Simulation summary

LaZr2Si4 (Immm, no. 71) by DFT-r2SCAN -> average volume per atom 19.2 Å3/atom